PtFe (No. 221)
functional: DFT (PBEsol)
remark: not the ground state
magnetic moment: 3.42 μB per formula unit

GdCuAs₂ (No. 11)
functional: DFT (r2SCAN)
net magnetic moment: 0.00 μB per formula unit

Bi₅HgO₅(NO₃)₄F₃ (No. 1)
functional: optB86b-vdW
total spin moment: 0.00 μB per formula unit

Ti₄Fe₃Pd (No. 123)
functional: DFT (PBEsol)
magnetic moment: 0.51 μB/formula unit

Co3O2(BO3) (P2/m)
functional: r²SCAN+U
total magnetic moment per formula unit: 0.00 μB

Mg₂ZrIr₃ (No. 65)
functional: DFT (r2SCAN)
magnetic moment: 0.00 μB per formula unit

KLi3Ti2F12 (P312)
functional: DFT (r2SCAN)
total magnetic moment: 0.00 μB per formula unit

MoB (No. 225)
functional: DFT (r2SCAN)
total magnetic moment: 0.00 μB per formula unit